Simulation summary

At the r2SCAN level, GaNbZr2 [P4/mmm] shows a closest Zr–Ga contact distance of 2.96 Å and a closest Zr–Nb contact distance of 2.96 Å.
At the HSE06 level, MgAl8O12(NO3)2 [P-3] shows a calculated bandgap energy of 3.16 eV.
According to r2SCAN, Ca2Pt3Y [Cmmm] has a spectral width of the hyperbolic regime of 0.00 eV and an average imaginary part of the interband relative permittivity (800–2500 nm) of 23.
According to r2SCAN+U, MoO5SiSr [C2/c] has a magnetization M of 0.00 μB/atom.
According to r2SCAN, Sn2TaNbSe4 [P-6m2] has an average volume of tin atoms by Bader partitioning of 30.1 Å^3, an average volume of tantalum atoms by Bader partitioning of 14.3 Å^3, an average volume of niobium atoms by Bader partitioning of 14.2 Å^3 and an average volume of selenium atoms by Bader partitioning of 25.2 Å^3.
At the HSE06+D3 level, CH4N2Se [P4/nmm] (P = 0.5 GPa) shows a calculated minimum direct band gap of 4.783 eV and a hole conductivity effective mass (directional harmonic mean) of 1.619 m_e.
At the a learned potential, on a structure that it relaxed and DFT didn't level, IrNb2Ru2 [I4/mmm] (partner: Cu(001)) shows a W_ad on Cu(001) (MLIP energies and geometry, not DFT-relaxed) of 3.96 J/m2, a ratio of work of adhesion to work of cohesion for the interface with Cu(001) (relaxed and evaluated with a machine-learning interatomic potential, without DFT relaxation) of 1.04 and an interfacial energy γ_int against Cu(001) computed and optimized with a machine learning interatomic potential without DFT optimization of 0.84 J/m2.
According to HSE06, C3Hf4O [Cmmm] has an enthalpy of formation of -1.49 eV per atom.
At the r2SCAN level, Al6ScY2Zn6 [Fmmm] shows a density of states N(E) averaged over approximately E_F ± 0.4 eV of 0.261 states/eV per atom.
According to r2SCAN+U shifted to the HSE06 gap, F8FeTc2 [P-1] has a RI at 589 nm (vibration direction 38° from b) of 1.81, a principal refractive index at 589 nm (axis inclined 45° to c) of 1.89 and a principal refractive index at 589 nm (25° from a) of 2.49.
At the r2SCAN level, CaCuSn [Pnma] shows an unscreened Drude plasma energy of 3.86 eV, a smallest eigenvalue of the unscreened plasma frequency tensor of 3.13 eV, a lowest plasmon energy ħω_pl of 12.67 eV, an opaque-surface solar absorptance α_sol of 48 %, a visible transmittance T_vis at a film thickness of 10 nm of 24 % and a spectral width of the hyperbolic regime of 0.00 eV.
At the r2SCAN+rVV10 level, BiCuP2Se6 [R-3] shows a shear modulus G of 15.1 GPa, an E of 38.5 GPa, a Poisson's ratio of 0.27, a mass density of 5.33 g/cm³, a bulk modulus (K) of 23.7 GPa and an elastic anisotropy index Aᵁ of 2.7.
At the r2SCAN level, As6Ba4BiLi8Sn [I-42m] (remark: doubtful: two programs disagree under PBEsol) shows a c of 22.77 Å.
According to r2SCAN, Fe2Sn [Pnma] has an average Bader charge of Fe of 0.06 e and an average Bader charge of Sn of -0.11 e.
At the r2SCAN+rVV10 level, Li2UI6 [P-31m] shows a basal-plane hole effective mass of 11 m_e and a hole effective mass along c of 16 m_e.
At the r2SCAN level, AlCTaTi [P-3m1] shows an unscreened Drude plasma energy of 3.41 eV, a smallest eigenvalue of the unscreened plasma frequency tensor of 1.53 eV, a lowest plasmon energy ħω_pl of 19.52 eV, an opaque-surface solar absorptance α_sol of 48 %, a visible transmittance T_vis at a film thickness of 10 nm of 31 % and a spectral width of the hyperbolic regime of 0.00 eV.
According to r2SCAN, Ag2PdSn4 [C2/m] has a shear modulus G of 24.8 GPa, an E of 66.9 GPa, a Poisson's ratio of 0.35, a mass density of 8.42 g/cm³, a bulk modulus (K) of 71.7 GPa and an elastic anisotropy index Aᵁ of 0.58.
According to r2SCAN, F6MgRh [P312] has an E_above_hull of 15 meV/atom, a cohesion energy of 4.05 eV per atom and a mass density of 4.31 g/cm³.
At the r2SCAN+U+rVV10 level, MnIn2I8 [C2/m] shows a magnetization M of 0.00 μB/atom.
According to HSE06, BC4CuN4 [P-43m] has a calculated E_g^dir of 4.98 eV.
According to r2SCAN, In4LaPt2Sr [Amm2] has an enthalpy of formation of -0.84 eV per atom.
At the r2SCAN with HSE06's shift level, amorphous Ag9Ge28Te63 (remark: a learned potential made the glass) shows a refractive index at 1550 nm of 4.831.
At the r2SCAN+rVV10 level, BrGeTe [C2/m] shows an average volume per atom of 31.4 Å^3/atom.
According to r2SCAN, As7La2Pd12 [P-3] has an unscreened plasma frequency of 2.67 eV, a v_F,rms of 3.26 ×10⁵ m/s, a ρλ of 24.4 ×10⁻¹⁶ Ω m², a lowest plasma frequency ω_p of 2.12 eV, a maximum Drude plasma frequency of 3.53 eV and a ρλ product along the best axis of 14.9 ×10⁻¹⁶ Ω m².
According to r2SCAN, Cu2MgS2Se2Si [C2] (temperature: 300 K) has an a-axis κ_ph within one 100 nm crystallite of 2.0 W/m·K, a phonon thermal conductivity in the b direction inside one 100 nm grain of 2.1 W/m·K and a κ_L along c in a single 100 nm grain of 2.2 W/m·K.
According to r2SCAN+rVV10, C6H2CdN2O4 [P21/c] has a per-atom electron population of the occupied N(2p) states of 3.6, an occupied N 2p band center relative to the valence band maximum of -4.08 eV, a per-atom electron population of the occupied H(1s) states of 0.7 and an occupied H 1s band center relative to the valence band maximum of -5.96 eV.
At the r2SCAN+SOC level, As2Ga2Sr [P2/m] (remark: The undoped crystal's own electrons and holes change the coefficient by 10 μV/K or more up to 10¹⁹ per cm³ at 900 K, and the second set's often at heavier doping and lower temperature too. Those values hang on the gap, and on giving electrons and holes the same relaxation time. r2SCAN usually makes a gap too narrow. HSE06 gives these bands a gap of 0.83 eV) shows a smallest principal value of intrinsic σ/τ at 300 K of 5.4e-06 ×10¹⁸ per Ω m s, a smallest principal value of intrinsic σ/τ at 600 K of 0.0038 ×10¹⁸ per Ω m s and a smallest principal value of intrinsic σ/τ at 900 K of 0.044 ×10¹⁸ per Ω m s.
According to r2SCAN, Ce2CuS5Sc [Cmc2_1] has an E_above_hull of 4 meV/atom, a cohesion energy of 5.43 eV per atom and a mass density of 4.90 g/cm³.
According to r2SCAN, Ge5Y3 [P-62c] has an absorptive part of the interband relative permittivity at 3 eV of 18 and an absorptive part of the interband relative permittivity at 5 eV of 8.6.
At the r2SCAN level, LaO3Sc [R-3c] (remark: has imaginary modes; without LO-TO splitting) shows a highest Γ-point phonon frequency of 696 cm⁻¹.
According to HSE06, a random alloy of In1.5Sc0.5O3 [Ia-3] has a calculated bandgap energy of 3.49 eV.
According to HSE06, HfPbS3 [R3c] (-2.4% biaxial strain parallel to (0001)) has a conduction-band effective mass of 0.39 m_e.